Calculated properties

Compound, Space group, Functional, Result
BaRuPoO6, P312, r²SCAN, energy above the convex hull 18 meV/atom; crystal binding energy relative to isolated atoms 4.61 eV per atom; volumetric mass density 6.11 g cm⁻³; ΔE_f with SOC -1.477 eV per atom
TlAgSnS3, Pnma, r²SCAN, energy above the convex hull 1 meV/atom; crystal binding energy relative to isolated atoms 3.26 eV per atom; volumetric mass density 6.10 g cm⁻³; ΔE_f with SOC -0.390 eV per atom
sodium tetrahydroxocuprate(II), Pna2_1, r2SCAN+U, energy above the convex hull 0.0 meV/atom; volumetric mass density 2.98 g cm⁻³
C4H16B10, C2/c, r2SCAN+rVV10, energy above the convex hull 2 meV/atom; crystal binding energy relative to isolated atoms 4.55 eV per atom; volumetric mass density 1.14 g cm⁻³